| compound | space group | theory | result |
|---|---|---|---|
| Ba6 Cu3 O11 Y1 | No. 8 | r2SCAN meta-GGA | electrons per atom (filled shells, Ba 5p) 5.9; band centre from the valence band top (filled shells, Ba 5p) -11.28 eV; electrons per atom (filled shells, Y 4d) 1.4; band centre from the valence band top (filled shells, Y 4d) -2.59 eV; electrons per atom (filled shells, Cu 3d) 9.2; band centre from the valence band top (filled shells, Cu 3d) -2.77 eV |
| Pt12 Ti3 V1 | No. 123 | r2SCAN meta-GGA | electrons per atom (filled shells, Ti 3d) 2.7; band centre from the Fermi level (filled shells, Ti 3d) -3.33 eV; electrons per atom (filled shells, V 3d) 3.7; band centre from the Fermi level (filled shells, V 3d) -2.15 eV; electrons per atom (filled shells, Pt 5d) 8.9; band centre from the Fermi level (filled shells, Pt 5d) -3.97 eV |
| As2 Au3 K1 Rb2 | No. 166 | r²SCAN+rVV10 | electrons per atom (filled shells, As 4s) 1.7; band centre from the valence band top (filled shells, As 4s) -10.07 eV; electrons per atom (filled shells, As 4p) 4.2; band centre from the valence band top (filled shells, As 4p) -1.91 eV |
| Cl6 Hg1 Np2 | No. 12 | r²SCAN+rVV10 | electrons per atom (filled shells, Hg 5d) 10; band centre from the valence band top (filled shells, Hg 5d) -4.66 eV; electrons per atom (filled shells, Np 6d) 1.6; electrons per atom (filled shells, Np 5f) 4.2; band centre from the valence band top (filled shells, Np 5f) -0.17 eV; electrons per atom (filled shells, Cl 3p) 5.3 |
| As4 Ni1 Pd3 Ti1 Zr2 | No. 6 | r2SCAN meta-GGA | electrons per atom (filled shells, Pd 4d) 9.2; band centre from the Fermi level (filled shells, Pd 4d) -3.89 eV; electrons per atom (filled shells, As 4s) 1.6; band centre from the Fermi level (filled shells, As 4s) -12.04 eV; electrons per atom (filled shells, As 4p) 3.8; band centre from the Fermi level (filled shells, As 4p) -4.13 eV |
| Fr2 I6 Li1 Mo1 | No. 225 | r²SCAN+U+rVV10 | electrons per atom (filled shells, Mo 4d) 4.8; band centre from the valence band top (filled shells, Mo 4d) -2.79 eV; electrons per atom (filled shells, I 5p) 5.5; band centre from the valence band top (filled shells, I 5p) -1.47 eV |
| Ba2 O5 U1 | No. 15 | r2SCAN meta-GGA | electrons per atom (filled shells, Ba 5p) 5.9; band centre from the valence band top (filled shells, Ba 5p) -10.51 eV; electrons per atom (filled shells, U 6d) 1.8; band centre from the valence band top (filled shells, U 6d) -2.78 eV; electrons per atom (filled shells, U 5f) 2.5; band centre from the valence band top (filled shells, U 5f) -1.54 eV |
| Bi4 O11 V2 | No. 5 | r2SCAN meta-GGA | electrons per atom (filled shells, O 2p) 4.9; band centre from the valence band top (filled shells, O 2p) -2.54 eV |
| Pd1 Sc1 Zn1 | No. 107 | r2SCAN meta-GGA | electrons per atom (filled shells, Sc 3d) 2.0; band centre from the Fermi level (filled shells, Sc 3d) -2.13 eV; electrons per atom (filled shells, Pd 4d) 9.4; band centre from the Fermi level (filled shells, Pd 4d) -3.42 eV; electrons per atom (filled shells, Zn 3d) 9.9; band centre from the Fermi level (filled shells, Zn 3d) -7.48 eV |
| La1 Mg1 Pd6 | No. 123 | r2SCAN meta-GGA | electrons per atom (filled shells, La 5d) 2.2; band centre from the Fermi level (filled shells, La 5d) -2.87 eV; electrons per atom (filled shells, La 4f) 0.3; band centre from the Fermi level (filled shells, La 4f) -2.25 eV; electrons per atom (filled shells, Pd 4d) 9.4; band centre from the Fermi level (filled shells, Pd 4d) -2.44 eV |
| Ir1 O1 Ti3 | No. 140 | r2SCAN meta-GGA | electrons per atom (filled shells, Ti 3d) 2.8; band centre from the Fermi level (filled shells, Ti 3d) -2.33 eV; electrons per atom (filled shells, Ir 5d) 8.0; band centre from the Fermi level (filled shells, Ir 5d) -3.35 eV; electrons per atom (filled shells, O 2p) 4.9; band centre from the Fermi level (filled shells, O 2p) -8.08 eV |
| Mg4 Pd2 Pt1 | No. 166 | r2SCAN meta-GGA | electrons per atom (filled shells, Pd 4d) 9.7; band centre from the Fermi level (filled shells, Pd 4d) -3.14 eV; electrons per atom (filled shells, Pt 5d) 9.5; band centre from the Fermi level (filled shells, Pt 5d) -3.21 eV |
| BaNi2Sn2 | C2/m | r2SCAN meta-GGA | electrons per atom (filled shells, Sn 5p) 3.2; band centre from the Fermi level (filled shells, Sn 5p) -2.59 eV |
| Ag5 Mg1 | No. 189 | r2SCAN meta-GGA | electrons per atom (filled shells, Ag 4d) 9.9; band centre from the Fermi level (filled shells, Ag 4d) -4.94 eV |
| C12H10N2O4S | No. 2 | r²SCAN+rVV10 | electrons per atom (filled shells, N 2p) 2.9; band centre from the valence band top (filled shells, N 2p) -6.50 eV; electrons per atom (filled shells, S 3p) 1.6; band centre from the valence band top (filled shells, S 3p) -7.65 eV |
| CaAgZnF6 | P42nm | r2SCAN meta-GGA | electrons per atom (filled shells, Ag 4d) 9.3; band centre from the valence band top (filled shells, Ag 4d) -2.38 eV; electrons per atom (filled shells, Zn 3d) 9.9; band centre from the valence band top (filled shells, Zn 3d) -3.52 eV; electrons per atom (filled shells, F 2p) 5.7; band centre from the valence band top (filled shells, F 2p) -3.05 eV |
| MgNbMoO6 | P42nm | r²SCAN+U | electrons per atom (filled shells, Nb 4d) 2.5; band centre from the valence band top (filled shells, Nb 4d) -4.84 eV; electrons per atom (filled shells, Mo 4d) 3.4; band centre from the valence band top (filled shells, Mo 4d) -4.49 eV; electrons per atom (filled shells, O 2p) 4.9; band centre from the valence band top (filled shells, O 2p) -3.48 eV |
| Cu1 Mg3 Pd2 | No. 123 | r2SCAN meta-GGA | electrons per atom (filled shells, Pd 4d) 9.7; band centre from the Fermi level (filled shells, Pd 4d) -3.26 eV; electrons per atom (filled shells, Cu 3d) 9.9; band centre from the Fermi level (filled shells, Cu 3d) -3.08 eV |
| C2H7NaO4S2 | No. 33 | r²SCAN+rVV10 | electrons per atom (filled shells, S 3p) 2.8; band centre from the valence band top (filled shells, S 3p) -3.19 eV |
| Ga2 Nb1 Ti1 | No. 38 | r2SCAN meta-GGA | electrons per atom (filled shells, Ga 4p) 2.4; band centre from the Fermi level (filled shells, Ga 4p) -2.92 eV |
| Bi1 O6 Sn1 Sr2 | No. 14 | r2SCAN meta-GGA | electrons per atom (filled shells, Bi 6s) 1.4; band centre from the Fermi level (filled shells, Bi 6s) -9.17 eV; electrons per atom (filled shells, Bi 6p) 1.2; band centre from the Fermi level (filled shells, Bi 6p) -5.19 eV; electrons per atom (filled shells, Sn 5s) 0.7; band centre from the Fermi level (filled shells, Sn 5s) -7.37 eV |
| N3 Sc4 Sn1 | No. 194 | r2SCAN meta-GGA | electrons per atom (filled shells, Sc 3d) 1.6; band centre from the Fermi level (filled shells, Sc 3d) -3.46 eV; electrons per atom (filled shells, Sn 5s) 1.5; band centre from the Fermi level (filled shells, Sn 5s) -7.62 eV; electrons per atom (filled shells, Sn 5p) 2.9; band centre from the Fermi level (filled shells, Sn 5p) -3.16 eV |
| Ba5PdAu2O | Cmc21 | r2SCAN meta-GGA | electrons per atom (filled shells, O 2p) 5.2; band centre from the Fermi level (filled shells, O 2p) -3.66 eV |
| Cm2SiAt2 | No. 164 | r²SCAN+rVV10 | electrons per atom (filled shells, Cm 6d) 2.0; band centre from the Fermi level (filled shells, Cm 6d) -2.46 eV; electrons per atom (filled shells, Cm 5f) 7.1; band centre from the Fermi level (filled shells, Cm 5f) -3.43 eV; electrons per atom (filled shells, Si 3p) 3.1; band centre from the Fermi level (filled shells, Si 3p) -1.13 eV |
| As2 Ba2 O2 Zn3 | No. 139 | r2SCAN meta-GGA | electrons per atom (filled shells, Ba 5p) 5.9; band centre from the valence band top (filled shells, Ba 5p) -12.64 eV; electrons per atom (filled shells, Zn 3d) 10; band centre from the valence band top (filled shells, Zn 3d) -7.13 eV; electrons per atom (filled shells, As 4s) 1.8; band centre from the valence band top (filled shells, As 4s) -10.58 eV |
| H6 Li2 Na1 Rh1 | No. 164 | r2SCAN meta-GGA | electrons per atom (filled shells, Rh 4d) 8.4; band centre from the valence band top (filled shells, Rh 4d) -1.21 eV; electrons per atom (filled shells, H 1s) 1.3; band centre from the valence band top (filled shells, H 1s) -2.13 eV |
| Ba1 Ge1 Zn1 | No. 194 | r2SCAN meta-GGA | electrons per atom (filled shells, Ba 5p) 6.0; band centre from the Fermi level (filled shells, Ba 5p) -13.83 eV; electrons per atom (filled shells, Zn 3d) 10; band centre from the Fermi level (filled shells, Zn 3d) -7.41 eV; electrons per atom (filled shells, Ge 4s) 1.7; band centre from the Fermi level (filled shells, Ge 4s) -8.12 eV |
| Y5FeAg2 | Pbam | r2SCAN meta-GGA | electrons per atom (filled shells, Y 4d) 2.1; band centre from the Fermi level (filled shells, Y 4d) -1.37 eV; electrons per atom (filled shells, Fe 3d) 6.8; band centre from the Fermi level (filled shells, Fe 3d) -2.04 eV; electrons per atom (filled shells, Ag 4d) 9.7; band centre from the Fermi level (filled shells, Ag 4d) -5.14 eV |
| Cs3 Ir2 O6 | No. 148 | r2SCAN meta-GGA | electrons per atom (filled shells, Cs 5p) 5.9; band centre from the valence band top (filled shells, Cs 5p) -8.66 eV; electrons per atom (filled shells, Ir 5d) 6.6; band centre from the valence band top (filled shells, Ir 5d) -3.88 eV; electrons per atom (filled shells, O 2p) 4.9; band centre from the valence band top (filled shells, O 2p) -3.82 eV |
| Bi2 Pd3 Te2 | No. 12 | r2SCAN meta-GGA | electrons per atom (filled shells, Pd 4d) 9.3; band centre from the Fermi level (filled shells, Pd 4d) -3.27 eV; electrons per atom (filled shells, Bi 6s) 1.9; band centre from the Fermi level (filled shells, Bi 6s) -11.07 eV; electrons per atom (filled shells, Bi 6p) 2.9; band centre from the Fermi level (filled shells, Bi 6p) -3.34 eV |
| copper(II) metavanadate | No. 2 | r2SCAN meta-GGA | electrons per atom (filled shells, Cu 3d) 9.1; band centre from the valence band top (filled shells, Cu 3d) -1.99 eV; electrons per atom (filled shells, V 3d) 2.9; band centre from the valence band top (filled shells, V 3d) -3.81 eV; electrons per atom (filled shells, O 2p) 4.8; band centre from the valence band top (filled shells, O 2p) -3.03 eV |
| C14H22CoN4O12 | No. 2 | r²SCAN+rVV10 | electrons per atom (filled shells, C 2p) 2.3; band centre from the valence band top (filled shells, C 2p) -6.01 eV; electrons per atom (filled shells, O 2p) 4.8; band centre from the valence band top (filled shells, O 2p) -4.93 eV |